Computed values

Calculations on VFeGe (No. 46) with DFT-r2SCAN yield an average net Bader charge per V atom of 0.99 e, an average net Bader charge per Fe atom of -0.06 e and an average net Bader charge per Ge atom of -0.94 e.